At the PBEsol level, monoclinic Ti$_3$NiSi$_4$ (titanium nickel silicide) (space group Pm) shows a cell volume V (Z = 1) of 110.0 Å³.
According to r²SCAN, rhombohedral Tm-Ta-Fe compound TmTa$_2$Fe$_9$ (space group R$\bar{3}$m) has a unit cell volume (hexagonal axes) of 493.6 Å³ and a number of atoms in the cell of 36.
At the HSE06 level, tetragonal Ta$_2$Co$_2$AlAs (tantalum cobalt aluminum arsenide) (space group I$\bar{4}$2d) shows a cell volume V (24 atoms) of 360.8 Å³ and a volume per atom of 15.03 Å³.
According to r2SCAN+rVV10, triclinic Sn$_2$SbO$_6$ (space group P$\bar{1}$) has a cell volume (Z = 4) of 441.7 Å³.
At the r2SCAN+rVV10 level, monoclinic SrLaI$_4$ (strontium lanthanum iodide) (space group C2/c) shows a unit-cell volume (Z = 4) of 931.4 Å³ and a volume per atom of 38.81 Å³.
According to AM05, tetragonal RuIrGeTi (space group P4mm) has a unit cell volume (Z = 1) of 56.43 Å³.
According to HSE12s, orthorhombic Zr-V compound ZrV$_5$ (space group Cmmm) (remark: doubtful: it relaxed to a cell whose proportions differ from the given one's by over 8%) has a unit cell volume (12 atoms) of 176.9 Å³ and a volume per atom of 14.74 Å³.
According to PBE+U, cubic EuCu$_4$P$_{12}$ (europium copper phosphide) (space group Im$\bar{3}$) has a cell volume (34 atoms) of 551.1 Å³.
According to PBEsol, A15 V3Sb (space group Pm-3n) has a unit cell volume (Z = 2) of 116.1 Å³ and a volume per atom of 14.51 Å³.
According to LDA, monoclinic SnS (tin sulfide) (space group P2$_1$/m) has a unit cell volume of 89.32 Å³ and a number of atoms in the cell of 4.
At the r²SCAN level, Hf5Si3C (space group P63/mcm) shows a unit cell volume (Z = 2) of 297.0 Å³.
According to vdW-DF-cx, FrCs2NbO4 (space group I-42m) has a unit-cell volume (Z = 2) of 412.9 Å³.
At the PBE+U level, Rb6V2O7 (space group P21/c) shows a volume of the unit cell (Z = 2) of 655.2 Å³.
At the r2SCAN+rVV10 level, tetragonal CaAu$_2$Ge$_2$ (calcium gold germanide) (space group I4/mmm) shows a volume of the unit cell of 202.0 Å³ and a number of formula units Z of 2.
At the PET-OMAD-S (machine-learned potential) level, cubic KTaN$_2$ (potassium tantalum nitride) (space group Fd$\bar{3}$m) shows a cell volume V of 691.8 Å³ and a number of atoms in the cell of 32.
According to HSEsol, cubic Rh-Ag compound Rh$_7$Ag (space group Fm$\bar{3}$m) has a cell volume of 434.2 Å³ and a number of atoms in the cell of 32.
According to PBEsol, Sn3GeO8 (space group Immm) has a unit cell volume (24 atoms) of 276.3 Å³.
According to r²SCAN, LiScP2O7 (space group P21) has a cell volume V (22 atoms) of 275.9 Å³ and a volume per atom of 12.54 Å³.
According to PBEsol, Ag2AlO4 (space group I41/a) has a unit-cell volume of 305.1 Å³, a number of atoms in the cell of 28 and a volume per atom of 10.90 Å³.
According to r2SCAN+rVV10, triclinic RbInSn$_2$Se$_6$ (rubidium indium tin selenide) (space group P1) has a volume of the conventional unit cell (Z = 2) of 626.8 Å³ and a volume per atom of 31.34 Å³.
At the r²SCAN level, RhPdAs (space group P-62m) shows a volume of the conventional unit cell (9 atoms) of 133.7 Å³ and a volume per atom of 14.86 Å³.
According to optB88-vdW, cubic Au-Zn compound Au$_3$Zn (space group Pm$\bar{3}$m) has a volume of the unit cell of 69.41 Å³ and a number of atoms in the cell of 4.
At the vdW-DF-cx level, cubic Ti-In compound TiIn (space group Pm$\bar{3}$m) shows a unit cell volume of 37.89 Å³, a number of formula units Z of 1 and a volume per atom of 18.95 Å³.
At the PET-OMat-S (machine-learned potential) level, orthorhombic Ti-Cu-Ag compound Ti$_4$Cu$_5$Ag (space group Cmmm) shows a volume of the unit cell (Z = 2) of 291.8 Å³.
At the PET-OMAD-S (machine-learned potential) level, NaTl-type LiIn shows a volume of the conventional unit cell (16 atoms) of 311.5 Å³.
According to PET-OMAD-S (machine-learned potential), tetragonal LaAgSb$_2$ (lanthanum silver antimonide) (space group P4/nmm) has a cell volume (8 atoms) of 203.8 Å³ and a volume per atom of 25.48 Å³.
At the r²SCAN level, Sc4N3 (space group C2/m) shows a unit cell volume of 185.4 Å³ and a number of formula units Z of 2.
At the r²SCAN level, NaClO2 (space group C2/c) shows a conventional cell volume of 235.5 Å³ and a number of formula units Z of 4.
According to r²SCAN, rhombohedral NaFeO$_3$ (sodium iron oxide) (space group R$\bar{3}$) has a conventional cell volume (hexagonal axes, 30 atoms) of 326.7 Å³.
At the r²SCAN level, pyrochlore Sn$_2$Ta$_2$O$_7$ shows a volume of the unit cell of 1201 Å³ and a number of formula units Z of 8.
At the r²SCAN level, orthorhombic Rh-Pt-Al compound RhPtAl$_2$ (space group Pmmm) shows a volume of the conventional unit cell of 55.24 Å³ and a number of atoms in the cell of 4.
According to PBEsol+D3(BJ)-ATM, trigonal NbPtSSe$_3$ (space group P3m1) has a volume of the conventional unit cell (Z = 1) of 115.4 Å³ and a volume per atom of 19.24 Å³.